Calculated properties

Ba2CoTeO6 in C2/m was studied in r2SCAN+U, where its 5p-projected electron count per Ba site in the occupied bands equals 5.9, its band center ε_5p − E<sub>VBM</sub> of occupied Ba states equals -11.00 eV, its 3d-projected electron count per Co site in the occupied bands equals 7.2, its band center ε_3d − E<sub>VBM</sub> of occupied Co states equals -2.74 eV, its 5s-projected electron count per Te site in the occupied bands equals 0.7 and its band center ε_5s − E<sub>VBM</sub> of occupied Te states equals -9.63 eV.
CuSe<sub>3</sub>Br in Pmna, #53 was studied in DFT (r2SCAN), where its 3d-projected electron count per Cu site in the occupied bands equals 9.8, its band center ε_3d − E<sub>VBM</sub> of occupied Cu states equals -1.43 eV, its 4p-projected electron count per Se site in the occupied bands equals 4.0, its band center ε_4p − E<sub>VBM</sub> of occupied Se states equals -3.65 eV, its 4p-projected electron count per Br site in the occupied bands equals 5.6 and its band center ε_4p − E<sub>VBM</sub> of occupied Br states equals -2.70 eV.
Within DFT (r2SCAN), Ag<sub>3</sub>PdLa<sub>2</sub> in Pmm2, #25 is found to have a 5d-projected electron count per La site in the occupied bands of 2.2, an occupied La 5d band center relative to the Fermi level of -2.17 eV, a 4f-projected electron count per La site in the occupied bands of 0.2, an occupied La 4f band center relative to the Fermi level of -2.05 eV, a 4d-projected electron count per Pd site in the occupied bands of 9.3 and an occupied Pd 4d band center relative to the Fermi level of -2.88 eV.
Within r2SCAN+rVV10, Br<sub>5</sub>AsF<sub>6</sub> in C2/c, #15 is found to have a 2p-projected electron count per F site in the occupied bands of 5.6 and a band center ε_2p − E<sub>VBM</sub> of occupied F states of -3.94 eV.
LuBr<sub>3</sub> in C2/m, #12 was studied in r2SCAN+rVV10, where its 5d-projected electron count per Lu site in the occupied bands equals 1.8, its 4f-projected electron count per Lu site in the occupied bands equals 14, its band center ε_4f − E<sub>VBM</sub> of occupied Lu states equals -3.40 eV, its 4p-projected electron count per Br site in the occupied bands equals 5.3 and its band center ε_4p − E<sub>VBM</sub> of occupied Br states equals -1.42 eV.
Np<sub>3</sub>ThNa<sub>4</sub>S<sub>8</sub> in R-3m, #166 was studied in DFT (r2SCAN), where its 6d-projected electron count per Th site in the occupied bands equals 2.3, its 5f-projected electron count per Th site in the occupied bands equals 0.6, its occupied Th 5f band center relative to the Fermi level equals -3.59 eV, its 6d-projected electron count per Np site in the occupied bands equals 2.0, its 5f-projected electron count per Np site in the occupied bands equals 4.2 and its occupied Np 5f band center relative to the Fermi level equals -1.45 eV.
ZnNa<sub>6</sub>S<sub>4</sub> in P6<sub>3</sub>mc, #186 was studied in DFT (r2SCAN), where its 3d-projected electron count per Zn site in the occupied bands equals 10, its band center ε_3d − E<sub>VBM</sub> of occupied Zn states equals -5.65 eV, its 3p-projected electron count per S site in the occupied bands equals 5.4 and its band center ε_3p − E<sub>VBM</sub> of occupied S states equals -1.20 eV.
Within r2SCAN+rVV10, KRbSiS<sub>3</sub> in C2/m, #12 is found to have a 4p-projected electron count per Rb site in the occupied bands of 6.0, a band center ε_4p − E<sub>VBM</sub> of occupied Rb states of -9.92 eV, a 3p-projected electron count per K site in the occupied bands of 6.0, a band center ε_3p − E<sub>VBM</sub> of occupied K states of -12.73 eV, a 3p-projected electron count per Si site in the occupied bands of 2.2 and a 3p-projected electron count per S site in the occupied bands of 4.9.
Within r2SCAN+rVV10, Sn<sub>2</sub>Sb<sub>2</sub>Te<sub>5</sub> in P-3m1, #164 is found to have a 5s-projected electron count per Te site in the occupied bands of 1.8, a band center ε_5s − E<sub>VBM</sub> of occupied Te states of -11.55 eV, a 5p-projected electron count per Te site in the occupied bands of 4.3 and a band center ε_5p − E<sub>VBM</sub> of occupied Te states of -3.04 eV.
Within DFT (r2SCAN), In<sub>2</sub>IrRhMg<sub>4</sub> in P-6m2, #187 is found to have a 5p-projected electron count per In site in the occupied bands of 2.7 and an occupied In 5p band center relative to the Fermi level of -2.97 eV.
ZnAuCu<sub>6</sub> in P-6m2, #187 was studied in DFT (r2SCAN), where its 3d-projected electron count per Cu site in the occupied bands equals 9.8, its occupied Cu 3d band center relative to the Fermi level equals -2.92 eV, its 5d-projected electron count per Au site in the occupied bands equals 9.7, its occupied Au 5d band center relative to the Fermi level equals -5.27 eV, its 3d-projected electron count per Zn site in the occupied bands equals 10 and its occupied Zn 3d band center relative to the Fermi level equals -7.58 eV.
Ru<sub>2</sub>AgCsO<sub>8</sub> in R-3, #148 was studied in DFT (r2SCAN), where its 5p-projected electron count per Cs site in the occupied bands equals 6.0, its occupied Cs 5p band center relative to the Fermi level equals -7.88 eV, its 4d-projected electron count per Ag site in the occupied bands equals 9.6, its occupied Ag 4d band center relative to the Fermi level equals -3.02 eV, its 4d-projected electron count per Ru site in the occupied bands equals 5.3 and its occupied Ru 4d band center relative to the Fermi level equals -6.75 eV.
Ti3MoAs4 in P-3m1 was studied in DFT (r2SCAN), where its 4p-projected electron count per As site in the occupied bands equals 3.8 and its occupied As 4p band center relative to the Fermi level equals -3.82 eV.
NbGaCa<sub>4</sub>O<sub>8</sub> in P2<sub>1</sub>/c, #14 was studied in DFT (r2SCAN), where its 2p-projected electron count per O site in the occupied bands equals 5.1 and its band center ε_2p − E<sub>VBM</sub> of occupied O states equals -1.60 eV.
VTeSe in C2/m, #12 was studied in r2SCAN+rVV10, where its 3d-projected electron count per V site in the occupied bands equals 3.8, its occupied V 3d band center relative to the Fermi level equals -2.10 eV, its 5s-projected electron count per Te site in the occupied bands equals 1.9, its occupied Te 5s band center relative to the Fermi level equals -11.09 eV, its 5p-projected electron count per Te site in the occupied bands equals 4.3 and its occupied Te 5p band center relative to the Fermi level equals -2.67 eV.
Y2Co5Ga4 in Fmmm was studied in DFT (r2SCAN), where its 4d-projected electron count per Y site in the occupied bands equals 2.0, its occupied Y 4d band center relative to the Fermi level equals -2.51 eV, its 3d-projected electron count per Co site in the occupied bands equals 7.8, its occupied Co 3d band center relative to the Fermi level equals -2.09 eV, its 4s-projected electron count per Ga site in the occupied bands equals 1.2 and its occupied Ga 4s band center relative to the Fermi level equals -7.01 eV.
Within DFT (r2SCAN), Nb4AuSiC2 in P-6m2 is found to have a 4d-projected electron count per Nb site in the occupied bands of 4.1, an occupied Nb 4d band center relative to the Fermi level of -3.33 eV, a 5d-projected electron count per Au site in the occupied bands of 9.5, an occupied Au 5d band center relative to the Fermi level of -4.78 eV, a 3p-projected electron count per Si site in the occupied bands of 2.7 and an occupied Si 3p band center relative to the Fermi level of -3.22 eV.
Within DFT (r2SCAN), MgSr<sub>3</sub>Ge<sub>2</sub> in Ibam, #72 is found to have a 4s-projected electron count per Ge site in the occupied bands of 1.7, a band center ε_4s − E<sub>VBM</sub> of occupied Ge states of -7.42 eV, a 4p-projected electron count per Ge site in the occupied bands of 4.4 and a band center ε_4p − E<sub>VBM</sub> of occupied Ge states of -1.07 eV.
Within DFT (r2SCAN), PdSc<sub>6</sub>Si<sub>2</sub> in P-62m, #189 is found to have a 3d-projected electron count per Sc site in the occupied bands of 1.8, an occupied Sc 3d band center relative to the Fermi level of -1.46 eV, a 4d-projected electron count per Pd site in the occupied bands of 9.2, an occupied Pd 4d band center relative to the Fermi level of -3.83 eV, a 3p-projected electron count per Si site in the occupied bands of 3.5 and an occupied Si 3p band center relative to the Fermi level of -2.22 eV.
Within DFT (r2SCAN), Ba2Zn4In3Sn in P-4m2 is found to have a 5p-projected electron count per Ba site in the occupied bands of 6.0, an occupied Ba 5p band center relative to the Fermi level of -13.64 eV, a 3d-projected electron count per Zn site in the occupied bands of 10, an occupied Zn 3d band center relative to the Fermi level of -7.37 eV, a 5s-projected electron count per In site in the occupied bands of 1.6 and an occupied In 5s band center relative to the Fermi level of -5.39 eV.
Within DFT (r2SCAN), Pd<sub>2</sub>RhCr in P4/mmm, #123 is found to have a 3d-projected electron count per Cr site in the occupied bands of 4.8, an occupied Cr 3d band center relative to the Fermi level of -2.06 eV, a 4d-projected electron count per Rh site in the occupied bands of 8.3, an occupied Rh 4d band center relative to the Fermi level of -2.38 eV, a 4d-projected electron count per Pd site in the occupied bands of 9.2 and an occupied Pd 4d band center relative to the Fermi level of -3.25 eV.
Within DFT (r2SCAN), Pd<sub>6</sub>ScSi<sub>4</sub> in P-6m2, #187 is found to have a 3d-projected electron count per Sc site in the occupied bands of 1.8, an occupied Sc 3d band center relative to the Fermi level of -2.27 eV, a 4d-projected electron count per Pd site in the occupied bands of 9.3, an occupied Pd 4d band center relative to the Fermi level of -4.28 eV, a 3p-projected electron count per Si site in the occupied bands of 2.8 and an occupied Si 3p band center relative to the Fermi level of -4.36 eV.
Within r2SCAN+rVV10, C<sub>15</sub>H<sub>14</sub>N<sub>2</sub>O<sub>2</sub> in Pc, #7 is found to have a 2p-projected electron count per C site in the occupied bands of 2.7, a band center ε_2p − E<sub>VBM</sub> of occupied C states of -5.17 eV, a 1s-projected electron count per H site in the occupied bands of 0.7, a band center ε_1s − E<sub>VBM</sub> of occupied H states of -5.70 eV, a 2p-projected electron count per O site in the occupied bands of 4.6 and a band center ε_2p − E<sub>VBM</sub> of occupied O states of -4.27 eV.
SrK<sub>6</sub>O<sub>4</sub> in P6<sub>3</sub>mc, #186 was studied in DFT (r2SCAN), where its 3p-projected electron count per K site in the occupied bands equals 6.0, its band center ε_3p − E<sub>VBM</sub> of occupied K states equals -13.30 eV, its 2p-projected electron count per O site in the occupied bands equals 5.4 and its band center ε_2p − E<sub>VBM</sub> of occupied O states equals -0.40 eV.
Within DFT (r2SCAN), Ni<sub>16</sub>Zr<sub>3</sub>Nd<sub>5</sub>As<sub>12</sub> in P-62m, #189 is found to have a 5d-projected electron count per Nd site in the occupied bands of 2.4, an occupied Nd 5d band center relative to the Fermi level of -3.09 eV, a 4d-projected electron count per Zr site in the occupied bands of 3.2, an occupied Zr 4d band center relative to the Fermi level of -3.06 eV, a 3d-projected electron count per Ni site in the occupied bands of 8.9 and an occupied Ni 3d band center relative to the Fermi level of -2.02 eV.
Within r2SCAN+rVV10, AlInCa<sub>2</sub>Se<sub>5</sub> in Cmc2<sub>1</sub>, #36 is found to have a 5s-projected electron count per In site in the occupied bands of 1.0, a band center ε_5s − E<sub>VBM</sub> of occupied In states of -5.65 eV, a 5p-projected electron count per In site in the occupied bands of 1.6, a 3p-projected electron count per Al site in the occupied bands of 1.7, a 4p-projected electron count per Se site in the occupied bands of 4.9 and a band center ε_4p − E<sub>VBM</sub> of occupied Se states of -1.97 eV.
Within DFT (r2SCAN), InAu<sub>3</sub>Ba<sub>4</sub> in Pmm2, #25 is found to have a 5p-projected electron count per Ba site in the occupied bands of 6.0, an occupied Ba 5p band center relative to the Fermi level of -14.27 eV, a 5d-projected electron count per Au site in the occupied bands of 9.8, an occupied Au 5d band center relative to the Fermi level of -4.53 eV, a 5s-projected electron count per In site in the occupied bands of 1.7 and an occupied In 5s band center relative to the Fermi level of -5.18 eV.
AgPt<sub>8</sub>Rh<sub>2</sub> in C2/m, #12 was studied in DFT (r2SCAN), where its 4d-projected electron count per Rh site in the occupied bands equals 8.1, its occupied Rh 4d band center relative to the Fermi level equals -2.80 eV, its 5d-projected electron count per Pt site in the occupied bands equals 8.9, its occupied Pt 5d band center relative to the Fermi level equals -3.35 eV, its 4d-projected electron count per Ag site in the occupied bands equals 9.8 and its occupied Ag 4d band center relative to the Fermi level equals -4.51 eV.
Cd<sub>3</sub>IO<sub>6</sub> in R-3, #148 was studied in DFT (r2SCAN), where its 4d-projected electron count per Cd site in the occupied bands equals 9.9, its band center ε_4d − E<sub>VBM</sub> of occupied Cd states equals -7.60 eV, its 5p-projected electron count per I site in the occupied bands equals 1.8, its band center ε_5p − E<sub>VBM</sub> of occupied I states equals -7.06 eV, its 2p-projected electron count per O site in the occupied bands equals 5.1 and its band center ε_2p − E<sub>VBM</sub> of occupied O states equals -3.63 eV.
Within DFT (r2SCAN), AuYSi<sub>2</sub> in P2<sub>1</sub>/m, #11 is found to have a 4d-projected electron count per Y site in the occupied bands of 2.2, an occupied Y 4d band center relative to the Fermi level of -2.93 eV, a 5d-projected electron count per Au site in the occupied bands of 9.5, an occupied Au 5d band center relative to the Fermi level of -6.30 eV, a 3p-projected electron count per Si site in the occupied bands of 3.0 and an occupied Si 3p band center relative to the Fermi level of -4.31 eV.
Within DFT (r2SCAN), AlInCu<sub>2</sub>Rh<sub>2</sub>Zr<sub>2</sub> in P-4m2, #115 is found to have a 5s-projected electron count per In site in the occupied bands of 1.1, an occupied In 5s band center relative to the Fermi level of -6.52 eV, a 5p-projected electron count per In site in the occupied bands of 2.5, an occupied In 5p band center relative to the Fermi level of -3.02 eV, a 3p-projected electron count per Al site in the occupied bands of 2.5 and an occupied Al 3p band center relative to the Fermi level of -3.12 eV.
Mg<sub>2</sub>Y<sub>3</sub>La in P4/mmm, #123 was studied in DFT (r2SCAN), where its 5d-projected electron count per La site in the occupied bands equals 2.5, its occupied La 5d band center relative to the Fermi level equals -0.81 eV, its 4f-projected electron count per La site in the occupied bands equals 0.1, its occupied La 4f band center relative to the Fermi level equals -0.39 eV, its 4d-projected electron count per Y site in the occupied bands equals 2.3 and its occupied Y 4d band center relative to the Fermi level equals -0.93 eV.